Within r2SCAN, TaNbRhAu [P4mm] is found to have a principal EFG component V_zz at the Ta site of 8.12 ×10²¹ V/m², a (V_xx − V_yy)/V_zz at the Ta site of 0.00, an absolute value of the nuclear quadrupole coupling constant of tantalum of 623 MHz, a position of the highest-frequency peak in the tantalum NQR spectrum of 133 MHz, a principal EFG component V_zz at the Nb site of 1.53 ×10²¹ V/m² and a (V_xx − V_yy)/V_zz at the Nb site of 0.00.
Cd2(SeO3)F2 [Pnma] was studied in r2SCAN, where its principal EFG component V_zz at the Cd site equals 2.57 ×10²¹ V/m², its (V_xx − V_yy)/V_zz at the Cd site equals 0.63, its principal EFG component V_zz at the Se site equals -35.5 ×10²¹ V/m², its (V_xx − V_yy)/V_zz at the Se site equals 0.04, its principal EFG component V_zz at the F site equals -5.75 ×10²¹ V/m² and its (V_xx − V_yy)/V_zz at the F site equals 0.41.
SrRh2Cu4 [I4/mmm] was studied in r2SCAN, where its principal EFG component V_zz at the Cu site equals -4.59 ×10²¹ V/m², its (V_xx − V_yy)/V_zz at the Cu site equals 0.82, its absolute value of the nuclear quadrupole coupling constant of copper equals 24.4 MHz and its position of the highest-frequency peak in the copper NQR spectrum equals 13.5 MHz.
Al2GeO4(OH)2 [C2/c] was studied in r2SCAN, where its principal EFG component V_zz at the Al site equals 0.87 ×10²¹ V/m², its (V_xx − V_yy)/V_zz at the Al site equals 0.71, its absolute value of the nuclear quadrupole coupling constant of aluminum equals 3.08 MHz, its position of the highest-frequency peak in the aluminum NQR spectrum equals 0.855 MHz, its principal EFG component V_zz at the Ge site equals 5.15 ×10²¹ V/m² and its (V_xx − V_yy)/V_zz at the Ge site equals 0.24.
Rb2AcSbTe4 [P2/m] was studied in r2SCAN+rVV10, where its principal EFG component V_zz at the Ac site equals 8.94 ×10²¹ V/m², its (V_xx − V_yy)/V_zz at the Ac site equals 0.71, its principal EFG component V_zz at the Sb site equals -2.70 ×10²¹ V/m², its (V_xx − V_yy)/V_zz at the Sb site equals 0.69, its absolute value of the nuclear quadrupole coupling constant of antimony equals 35.4 MHz and its position of the highest-frequency peak in the antimony NQR spectrum equals 9.86 MHz.
Within r2SCAN+rVV10, Cu(NH3)Cl [I213] is found to have a principal EFG component V_zz at the Cu site of -11.1 ×10²¹ V/m², a (V_xx − V_yy)/V_zz at the Cu site of 0.00, an absolute value of the nuclear quadrupole coupling constant of copper of 58.9 MHz, a position of the highest-frequency peak in the copper NQR spectrum of 29.4 MHz, a principal EFG component V_zz at the N site of -4.42 ×10²¹ V/m² and a (V_xx − V_yy)/V_zz at the N site of 0.00.
La6MnTe2 [P-62m] was studied in r2SCAN+rVV10, where its principal EFG component V_zz at the Mn site equals 2.71 ×10²¹ V/m², its (V_xx − V_yy)/V_zz at the Mn site equals 0.00, its absolute value of the nuclear quadrupole coupling constant of manganese equals 21.6 MHz, its position of the highest-frequency peak in the manganese NQR spectrum equals 6.48 MHz, its principal EFG component V_zz at the Te site equals -2.41 ×10²¹ V/m² and its (V_xx − V_yy)/V_zz at the Te site equals 0.00.
Within r2SCAN+U, K2NiWO2(PO4)2 [P41212] is found to have a principal EFG component V_zz at the K site of -3.21 ×10²¹ V/m², a (V_xx − V_yy)/V_zz at the K site of 0.58, an absolute value of the nuclear quadrupole coupling constant of potassium of 4.68 MHz, a position of the highest-frequency peak in the potassium NQR spectrum of 2.46 MHz, a principal EFG component V_zz at the Ni site of 2.15 ×10²¹ V/m² and a (V_xx − V_yy)/V_zz at the Ni site of 0.13.
Within r2SCAN, TiPd8Zn2 [Immm] is found to have a principal EFG component V_zz at the Ti site of 0.59 ×10²¹ V/m², a (V_xx − V_yy)/V_zz at the Ti site of 0.56, an absolute value of the nuclear quadrupole coupling constant of titanium of 3.54 MHz, a position of the highest-frequency peak in the titanium NQR spectrum of 0.733 MHz, a principal EFG component V_zz at the Zn site of 0.94 ×10²¹ V/m² and a (V_xx − V_yy)/V_zz at the Zn site of 0.16.
Within r2SCAN, FeCo2ZnC [C2/m] is found to have a principal EFG component V_zz at the Zn site of 1.05 ×10²¹ V/m², a (V_xx − V_yy)/V_zz at the Zn site of 0.06, an absolute value of the nuclear quadrupole coupling constant of zinc of 3.10 MHz, a position of the highest-frequency peak in the zinc NQR spectrum of 0.929 MHz, a principal EFG component V_zz at the C site of 0.36 ×10²¹ V/m² and a (V_xx − V_yy)/V_zz at the C site of 0.73.
Within r2SCAN+rVV10, C15H13Cl2NOS [P-1] is found to have a principal EFG component V_zz at the O site of -16.4 ×10²¹ V/m², a (V_xx − V_yy)/V_zz at the O site of 0.02, an absolute value of the nuclear quadrupole coupling constant of oxygen of 10.1 MHz, a position of the highest-frequency peak in the oxygen NQR spectrum of 3.04 MHz, a principal EFG component V_zz at the N site of -10.0 ×10²¹ V/m² and a (V_xx − V_yy)/V_zz at the N site of 0.05.
Within r2SCAN, PrB2O4Cl [P-1] is found to have a principal EFG component V_zz at the Cl site of -4.10 ×10²¹ V/m², a (V_xx − V_yy)/V_zz at the Cl site of 0.59, an absolute value of the nuclear quadrupole coupling constant of chlorine of 8.10 MHz and a position of the highest-frequency peak in the chlorine NQR spectrum of 4.28 MHz.
Within r2SCAN, MoCr5 [Cmmm] is found to have a principal EFG component V_zz at the Mo site of -3.79 ×10²¹ V/m², a (V_xx − V_yy)/V_zz at the Mo site of 0.21, an absolute value of the nuclear quadrupole coupling constant of molybdenum of 2.02 MHz and a position of the highest-frequency peak in the molybdenum NQR spectrum of 0.600 MHz.
Within r2SCAN, Sr2Pd2Pt2P3 [I-4m2] is found to have a principal EFG component V_zz at the Sr site of 1.54 ×10²¹ V/m², a (V_xx − V_yy)/V_zz at the Sr site of 0.00, an absolute value of the nuclear quadrupole coupling constant of strontium of 11.4 MHz and a position of the highest-frequency peak in the strontium NQR spectrum of 1.89 MHz.
Within r2SCAN, BaIn(BF4)F2 [P1] is found to have a principal EFG component V_zz at the Ba site of 10.8 ×10²¹ V/m², a (V_xx − V_yy)/V_zz at the Ba site of 0.37, an absolute value of the nuclear quadrupole coupling constant of barium of 61.8 MHz, a position of the highest-frequency peak in the barium NQR spectrum of 31.6 MHz, a principal EFG component V_zz at the In site of -14.5 ×10²¹ V/m² and a (V_xx − V_yy)/V_zz at the In site of 0.78.
TlPu2Br6 [P-31m] was studied in r2SCAN+U, where its principal EFG component V_zz at the Tl site equals -1.28 ×10²¹ V/m², its (V_xx − V_yy)/V_zz at the Tl site equals 0.14, its principal EFG component V_zz at the Br site equals -8.47 ×10²¹ V/m², its (V_xx − V_yy)/V_zz at the Br site equals 0.32, its absolute value of the nuclear quadrupole coupling constant of bromine equals 63.2 MHz and its position of the highest-frequency peak in the bromine NQR spectrum equals 32.1 MHz.
SrRuF5 [C2/c] was studied in r2SCAN, where its principal EFG component V_zz at the Sr site equals -2.14 ×10²¹ V/m², its (V_xx − V_yy)/V_zz at the Sr site equals 0.04, its absolute value of the nuclear quadrupole coupling constant of strontium equals 15.8 MHz, its position of the highest-frequency peak in the strontium NQR spectrum equals 2.63 MHz, its principal EFG component V_zz at the Ru site equals -16.6 ×10²¹ V/m² and its (V_xx − V_yy)/V_zz at the Ru site equals 0.68.
Sr3SmRhO6 [R-3c] was studied in r2SCAN, where its principal EFG component V_zz at the O site equals 8.29 ×10²¹ V/m², its (V_xx − V_yy)/V_zz at the O site equals 0.21, its absolute value of the nuclear quadrupole coupling constant of oxygen equals 5.13 MHz and its position of the highest-frequency peak in the oxygen NQR spectrum equals 1.53 MHz.
Sr4Pt3Zn [Pmm2] was studied in r2SCAN, where its principal EFG component V_zz at the Zn site equals -6.38 ×10²¹ V/m², its (V_xx − V_yy)/V_zz at the Zn site equals 0.96, its absolute value of the nuclear quadrupole coupling constant of zinc equals 18.8 MHz and its position of the highest-frequency peak in the zinc NQR spectrum equals 5.01 MHz.
Within r2SCAN+rVV10, Cs2RbGaSb2 [Ibam] is found to have a principal EFG component V_zz at the Cs site of -9.60 ×10²¹ V/m², a (V_xx − V_yy)/V_zz at the Cs site of 0.59, an absolute value of the nuclear quadrupole coupling constant of cesium of 0.796 MHz, a position of the highest-frequency peak in the cesium NQR spectrum of 0.164 MHz, a principal EFG component V_zz at the Rb site of -7.27 ×10²¹ V/m² and a (V_xx − V_yy)/V_zz at the Rb site of 0.49.
Within r2SCAN+rVV10, NaMnBi [P4/nmm] is found to have a principal EFG component V_zz at the Na site of -0.048 ×10²¹ V/m², a (V_xx − V_yy)/V_zz at the Na site of 0.00, an absolute value of the nuclear quadrupole coupling constant of sodium of 0.120 MHz, a position of the highest-frequency peak in the sodium NQR spectrum of 0.060 MHz, a principal EFG component V_zz at the Mn site of 0.68 ×10²¹ V/m² and a (V_xx − V_yy)/V_zz at the Mn site of 0.00.
Pd2MnAl [P4/mmm] was studied in r2SCAN, where its principal EFG component V_zz at the Pd site equals -2.51 ×10²¹ V/m², its (V_xx − V_yy)/V_zz at the Pd site equals 0.33, its absolute value of the nuclear quadrupole coupling constant of palladium equals 40.0 MHz, its position of the highest-frequency peak in the palladium NQR spectrum equals 11.8 MHz, its principal EFG component V_zz at the Mn site equals 2.05 ×10²¹ V/m² and its (V_xx − V_yy)/V_zz at the Mn site equals 0.00.
Ba4AuSn [C2/c] was studied in r2SCAN, where its principal EFG component V_zz at the Sn site equals 7.53 ×10²¹ V/m².
La2I5Cl [Pm] was studied in r2SCAN+rVV10, where its principal EFG component V_zz at the Cl site equals -5.20 ×10²¹ V/m², its (V_xx − V_yy)/V_zz at the Cl site equals 0.15, its absolute value of the nuclear quadrupole coupling constant of chlorine equals 10.3 MHz and its position of the highest-frequency peak in the chlorine NQR spectrum equals 5.15 MHz.